First-principles data

We ran r2SCAN on La₂O₂Te (lanthanum oxytelluride) (I4/mmm, #139) and found that its convex hull distance ΔE_hull is 0.0 meV atom⁻¹, its cohesive energy is 6.46 eV/atom, its density ρ is 6.47 g/cm3 and its DFT+SOC formation energy is -3.300 eV/atom.
We ran r2SCAN shifted to the HSE06 gap on Zr₂ZnSrN₄ (Cmcm, #63) and found that its calculated excess of the optical onset over the energy gap is 0.46 eV, its direct absorption edge (α = 10 μm⁻¹) is 2.81 eV, its 589 nm absorption coefficient due to k-conserving transitions is 4.8 per μm and its η_max of an ideal 0.5 μm thick solar cell (direct transitions only) is 19.1 %.
When CsSeCN (Pnma) is calculated with r2SCAN+rVV10 with HSE06 band edges, the p-type doping limit above the VBM is 1.69 eV.
When a film of cubic ZrO₂(110) on orthorhombic SrV₂O₆(001), fit 2 is calculated with r2SCAN+rVV10, the interface separation energy is 1.34 J m-2, the shortest interfacial contact distance is 1.96 Å and the interfacial dipole energy is -1.32 eV.